Calculated properties

Compound, Symmetry, Case, Functional, Remark, Result
tetragonal FeInAs2O8, No. 119, -, r2SCAN+U, without LO-TO splitting, ω_max(Γ) 918 cm-1
hexagonal Ta2MgB6, No. 191, -, r2SCAN meta-GGA, -, formation energy -0.61 eV per atom
orthorhombic Zn5Au7Sc, No. 44, -, r2SCAN meta-GGA, -, 3d-projected local density of states at the Fermi level per eV per scandium atom 1.06; 5d-projected local density of states at the Fermi level per eV per gold atom 0.069; 3d-projected local density of states at the Fermi level per eV per zinc atom 0.007
"Nb(100)/SnO2(110) interface, coincidence cell 2", -, -, r2SCAN+rVV10, -, smallest cross-interface atomic separation 2.06 angstrom; potential step due to the interface dipole -2.25 eV
rhombohedral SiSbTe3, No. 148, "2D slab, 4L", HSE06+D3, -, cleaving energy 0.21 J/m^2
Pd5Pt2Al, Pbam, -, r2SCAN meta-GGA, -, volume per atom 14.8 Å3/atom
Hf3Zn3Al, Imm2, -, r2SCAN meta-GGA, -, "ωp 3.82 eV; square root of the mean-square Fermi velocity 4.20 ×10⁵ m/s; figure of merit ρ0λ 15.4 ×10⁻¹⁶ Ω m²; ωp,min 2.08 eV; maximum plasma frequency 5.42 eV; ρ × λ (best axis) 8.70 ×10⁻¹⁶ Ω m²"
orthorhombic NbTiB2, No. 38, -, r2SCAN meta-GGA, -, ρph(300 K) along the best-conducting direction (r2SCAN) 7.37 micro-ohm cm